Simulation summary

Calculations on Ni_Ta in AlTaO₄ (Pbcn, #60) (in the growth limit that most favours this defect) with r2SCAN with HSE06 band edges (remark: further charges may be stable) yield a formation energy ΔEf with the Fermi level at the center of the bandgap of 2.05 eV.
With r²SCAN, we obtain for La2PdSi3 (Fmmm) a zz component of the Pd electric-field-gradient tensor in its principal axis system of 12.7 ×10²¹ V/m², an asymmetry parameter of the electric field gradient at Pd of 0.03, a magnitude of CQ(Pd) of 202 MHz and a max. NQR freq. (Pd) of 60.7 MHz.
Calculations on free holes in Ba₂Ta₂O₇ (C2/m, #12) with r2SCAN + SOC yield a thermopower S with 1e+18 carriers/cm³ at 900 K of 836 uV/K, a thermopower S with 1e+19 carriers/cm³ at 900 K of 638 uV/K, a thermopower S with 1e+20 carriers/cm³ at 900 K of 440 uV/K and a thermopower S with 1e+21 carriers/cm³ at 900 K of 243 uV/K.
Calculations on BaAl2Ge2 (Pnma) with HSE06 + SOC yield a Seebeck coefficient Sa of the undoped material at 300 K of -18 uV/K, a Seebeck coefficient Sa of the undoped material at 600 K of 8 uV/K, a Seebeck coefficient Sa of the undoped material at 900 K of 42 uV/K, a Seebeck coefficient along b at zero doping and T = 300 K of -11 uV/K, a Seebeck coefficient along b at zero doping and T = 600 K of -55 uV/K and a Seebeck coefficient along b at zero doping and T = 900 K of -80 uV/K.
Calculations on the (10-14) surface of rhombohedral FeF3 (R-3c) (ending in F over FeF, from the bulk band edges) with HSE06 yield an E_vac − E_CBM of 6.83 eV.
With r²SCAN, we obtain for Gd₃Co (Pnma, #62) a density of states at the Fermi level of 0.72 per eV per atom.
With r²SCAN, we obtain for Zr₆PtPb₂ (P6̄2m, #189) an E_form of -0.51 eV atom⁻¹.
With r2SCAN+U, we obtain for perovskite CaMnO₃ (Pnma, #62) a highest lattice vibrational frequency of 771 cm^-1, a mean phonon frequency of 368 cm^-1, a Debye temperature ΘD based on the mean phonon frequency ⟨ω⟩ of 705 K, a largest gap in the phonon spectrum of 85 cm^-1, a ZPVE of 68.4 meV per atom and a heat capacity per unit mass at constant volume and 298 K of 0.664 J/g·K. When it is measured, the Debye temperature is 490 K (orthorhombic distorted perovskite, ceramic, calorimetric, from T^3 term, 3-10 K, thermal-relaxation calorimetry).
Calculations on AlB₃N₃As (R3m, #160) with HISS+SOC yield a theoretical band-gap energy of 0.00 eV.
With r²SCAN, we obtain for Hf₂AuAl₂ (P4/mbm, #127) a mean net atomic charge of Hf from Bader analysis of 1.21 e and a mean net atomic charge of Au from Bader analysis of -2.88 e.
With r²SCAN, we obtain for Sc₂Pt₂InGa₃ (Cm, #8) a shear modulus of elasticity of 51.8 GPa, a modulus of elasticity of 136 GPa, a Poisson's coefficient ν of 0.31, a D_calc of 9.38 g/cm^3, a bulk modulus B of 121 GPa and an AU of 0.90.
Calculations on (H₃O)CdCl₃ (Pnma, #62) with r2SCAN+rVV10 yield a phonon free energy at 50 K of 131 meV per atom, a phonon free energy at 100 K of 128 meV per atom, a phonon free energy at 200 K of 112 meV per atom, a phonon free energy at 298 K of 90 meV per atom, a phonon free energy at 600 K of -12 meV per atom and a phonon free energy at 1000 K of -194 meV per atom.
With r²SCAN, we obtain for Y₂RuSn₂ (Ibam, #72) a tin 5p occupation number per atom of 2.8 and a mean energy of the filled tin 5p states measured from the Fermi level of -2.46 eV.
With r2SCAN+rVV10, we obtain for VRhGe (F-43m) a bulk modulus K of 191 GPa.
Calculations on Ba₂Ir₃PdSn₄ (P4̄m2, #115) with r²SCAN yield a bare Drude plasma energy of 3.42 eV, a minimum unscreened plasma energy over polarizations of 1.71 eV, a ħω of the lowest plasmon of 11.82 eV, a −Re(ε)/Im(ε) at a wavelength of 633 nm of 0.33, a total solar absorptance of an opaque surface of 41 % and a daylight transmission at 10 nm thickness of 36 %.
With r2SCAN+rVV10, we obtain for amorphous Nb₁₅.₄Zr₁₅.₄O₆₉.₂ (remark: a learned potential made the glass) a harmonic cV at 500 K of 0.561 J/g·K and a harmonic cV at 600 K of 0.581 J/g·K.
With SevenNet-l3i5 (machine-learned potential), we obtain for Ni3PtAs8 (R-3) a G_VRH of 40.67 GPa, a Young's modulus (Voigt–Reuss–Hill average) of 110.0 GPa, a max. Γ phonon freq. (computed cell) of 254.4 cm^-1, an excess enthalpy over a mechanical mixture of Pa3̄ PtAs₂ and Pa3̄ NiAs₂ of -0.542 meV per atom, a Hill-averaged Poisson ratio of 0.352 and a longitudinal wave speed cL in a polycrystal of 4.717 km s⁻¹.
With WC, we obtain for Ba₂CrNbO₆ (Fm3̄m, #225) (+1.6% uniaxial deformation along [111]) (remark: not the ground state) a volume per atom of 12.9 A^3/atom.
Calculations on MgTiCu₄In₂ (P4/mmm, #123) with r²SCAN yield a bulk modulus K of 107 GPa.
With r²SCAN, we obtain for RbCo₄Te₄ (C2/m, #12) a magnetic moment of 0.00 μB/atom.
With r²SCAN, we obtain for Zn₂GaSiAs₄ (I4̄2m, #121) an average imaginary part of the interband relative permittivity (800–2500 nm) of 6.2.
Calculations on YNi2 (P6/mmm) with r²SCAN yield a theoretical band-gap energy of 0.00 eV.
Calculations on ScW₂Tc₃ (P4/mmm, #123) with r²SCAN yield a scandium 3d occupation number per atom of 1.9, a mean energy of the filled scandium 3d states measured from the Fermi level of -1.94 eV, a tungsten 5d occupation number per atom of 4.8, a mean energy of the filled tungsten 5d states measured from the Fermi level of -3.58 eV, a technetium 4d occupation number per atom of 6.2 and a mean energy of the filled technetium 4d states measured from the Fermi level of -2.81 eV.
Calculations on CoNi₂Ir (Pmm2, #25) with r2SCAN + SOC yield a spin contribution to the magnetization of 1.08 T.